According to DFT-r2SCAN, Rb2CePd3F12 (rubidium cerium palladium fluoride) (space group #166) has an energy above the hull (EAH) of 108 meV atom⁻¹, an E_coh of 4.01 eV per atom and a mass per unit volume of 4.51 g/cm3.
According to r2SCAN+rVV10, KBe2GaCl6 (potassium beryllium gallium chloride) (space group #15) has an energy above the hull (EAH) of 74 meV atom⁻¹, an E_coh of 3.59 eV per atom and a mass per unit volume of 2.45 g/cm3.
At the DFT-r2SCAN level, LiAgPa2O6 (lithium silver protactinium oxide) (space group #146) shows an energy above the hull (EAH) of 59 meV atom⁻¹, an E_coh of 6.46 eV per atom, a mass per unit volume of 7.97 g/cm3 and a ΔH_f (incl. SOC) of -3.056 eV per atom.
According to r2SCAN+U, Rb3ThU2O9 (space group P3m1) has an energy above the hull (EAH) of 48 meV atom⁻¹ and a mass per unit volume of 7.25 g/cm3.
According to DFT-r2SCAN, KBiP4O12 (space group P21/c) has an energy above the hull (EAH) of 0.0 meV atom⁻¹, an E_coh of 5.08 eV per atom, a mass per unit volume of 3.80 g/cm3 and a ΔH_f (incl. SOC) of -2.221 eV per atom.
According to r2SCAN+rVV10, C10H9Cl2NO3 (space group P-1) has an energy above the hull (EAH) of 227 meV atom⁻¹, an E_coh of 4.91 eV per atom and a mass per unit volume of 1.68 g/cm3.
At the r2SCAN+rVV10 level, C10H14CuO4 (space group P21/c) shows an energy above the hull (EAH) of 165 meV atom⁻¹, an E_coh of 4.66 eV per atom and a mass per unit volume of 1.75 g/cm3.
At the r2SCAN+rVV10 level, Mn3Sb4(N2H4)2(OH)2S8 (space group #2) shows an energy above the hull (EAH) of 72 meV atom⁻¹, an E_coh of 3.59 eV per atom, a mass per unit volume of 3.65 g/cm3 and a ΔH_f (incl. SOC) of -0.545 eV per atom.
At the r2SCAN+U+rVV10 level, Na2TlTiCl6 (space group P1) shows an energy above the hull (EAH) of 40 meV atom⁻¹, a mass per unit volume of 3.28 g/cm3 and a ΔH_f (incl. SOC) of -1.785 eV per atom.
According to r2SCAN+rVV10, LiSrSeI (space group R-3m) has an energy above the hull (EAH) of 51 meV atom⁻¹, an E_coh of 3.76 eV per atom, a mass per unit volume of 4.06 g/cm3 and a ΔH_f (incl. SOC) of -1.818 eV per atom.
According to r2SCAN+rVV10, CsAgAcBr5 (cesium silver actinium bromide) (space group #15) has an energy above the hull (EAH) of 112 meV atom⁻¹, an E_coh of 3.62 eV per atom, a mass per unit volume of 4.52 g/cm3 and a ΔH_f (incl. SOC) of -1.717 eV per atom.
According to r2SCAN+U, Sr2CoTiO6 (strontium cobalt titanium oxide) (space group #225) has an energy above the hull (EAH) of 39 meV atom⁻¹ and a mass per unit volume of 5.59 g/cm3.
According to DFT-r2SCAN, ordered Ba0.5Ca0.5Ga2O4 (space group #44) has an energy above the hull (EAH) of 0.0 meV atom⁻¹, an E_coh of 5.20 eV per atom and a mass per unit volume of 4.97 g/cm3.
According to r2SCAN+rVV10, KGdBeSe3 (potassium gadolinium beryllium selenide) (space group #63) has an energy above the hull (EAH) of 62 meV atom⁻¹, an E_coh of 4.47 eV per atom and a mass per unit volume of 4.68 g/cm3.
At the r2SCAN+U level, CeMoO4Cl (space group #7) shows an energy above the hull (EAH) of 0.0 meV atom⁻¹ and a mass per unit volume of 5.03 g/cm3.
At the r2SCAN+rVV10 level, C13H12N2O2 (space group Cc) shows an energy above the hull (EAH) of 201 meV atom⁻¹, an E_coh of 5.10 eV per atom and a mass per unit volume of 1.38 g/cm3.
At the r2SCAN+U level, Sr3LaTi2O8 (space group P1) shows an energy above the hull (EAH) of 1 meV atom⁻¹ and a mass per unit volume of 5.36 g/cm3.
According to r2SCAN+rVV10, NaTlCdTe2 (sodium thallium cadmium telluride) (space group #12) has an energy above the hull (EAH) of 18 meV atom⁻¹, an E_coh of 2.60 eV per atom, a mass per unit volume of 6.00 g/cm3 and a ΔH_f (incl. SOC) of -0.604 eV per atom.
According to DFT-r2SCAN, K3Ca2IrO6 (space group C2/m) has an energy above the hull (EAH) of 24 meV atom⁻¹, an E_coh of 4.55 eV per atom, a mass per unit volume of 4.57 g/cm3 and a ΔH_f (incl. SOC) of -1.985 eV per atom.
According to r2SCAN+rVV10, C12H12O7 (space group #2) has an energy above the hull (EAH) of 213 meV atom⁻¹, an E_coh of 5.01 eV per atom and a mass per unit volume of 1.64 g/cm3.
In the lab, LiZnSb (P63mc) shows a density of 5.222 g/cm³ (GaGeLi type). At the DFT-r2SCAN level, hexagonal LiZnSb shows an energy above the hull (EAH) of 0.0 meV atom⁻¹, an E_coh of 2.32 eV per atom, a mass per unit volume of 5.31 g/cm3 and a ΔH_f (incl. SOC) of -0.451 eV per atom.
According to r2SCAN+rVV10, KNaTiBr6 (space group P312) has an energy above the hull (EAH) of 50 meV atom⁻¹, an E_coh of 3.32 eV per atom and a mass per unit volume of 3.36 g/cm3.
According to DFT-r2SCAN, Ba2RhTeO6 (space group R-3m) has an energy above the hull (EAH) of 87 meV atom⁻¹, an E_coh of 4.80 eV per atom, a mass per unit volume of 6.73 g/cm3 and a ΔH_f (incl. SOC) of -1.916 eV per atom.
According to r2SCAN+rVV10, Cs3Tl3CuBr8 (cesium thallium copper bromide) (space group #12) has an energy above the hull (EAH) of 100 meV atom⁻¹, an E_coh of 2.90 eV per atom, a mass per unit volume of 4.62 g/cm3 and a ΔH_f (incl. SOC) of -1.168 eV per atom.
According to r2SCAN+rVV10, TlTaS4 (thallium tantalum sulfide) (space group #15) has an energy above the hull (EAH) of 66 meV atom⁻¹, an E_coh of 4.57 eV per atom, a mass per unit volume of 5.62 g/cm3 and a ΔH_f (incl. SOC) of -0.707 eV per atom.
At the r2SCAN+rVV10 level, KSrAsCl6 (space group #149) shows an energy above the hull (EAH) of 85 meV atom⁻¹, an E_coh of 3.35 eV per atom and a mass per unit volume of 2.51 g/cm3.
At the r2SCAN+rVV10 level, RbHf2Cl9 (space group P2/c) shows an energy above the hull (EAH) of 0.0 meV atom⁻¹, an E_coh of 4.41 eV per atom, a mass per unit volume of 3.84 g/cm3 and a ΔH_f (incl. SOC) of -2.239 eV per atom.
According to DFT-r2SCAN, Li2(UO2)3(P2O7)2 (space group #2) has an energy above the hull (EAH) of 0.0 meV atom⁻¹, an E_coh of 5.89 eV per atom, a mass per unit volume of 4.72 g/cm3 and a ΔH_f (incl. SOC) of -2.803 eV per atom.
At the r2SCAN+U level, MgZnMoO4 (magnesium zinc molybdenum oxide) (space group #74) shows an energy above the hull (EAH) of 17 meV atom⁻¹ and a mass per unit volume of 5.31 g/cm3.
According to DFT-r2SCAN, FrY(BH4)4 (space group #88) has an energy above the hull (EAH) of 0.0 meV atom⁻¹, a mass per unit volume of 2.25 g/cm3 and a ΔH_f (incl. SOC) of -0.367 eV per atom.
According to r2SCAN+rVV10, C10H14N3NaO5S (space group #2) has an energy above the hull (EAH) of 175 meV atom⁻¹, an E_coh of 4.64 eV per atom and a mass per unit volume of 1.64 g/cm3.
According to DFT-r2SCAN, V3S5 (vanadium sulfide) (space group #1) has an energy above the hull (EAH) of 56 meV atom⁻¹, an E_coh of 4.71 eV per atom and a mass per unit volume of 3.82 g/cm3.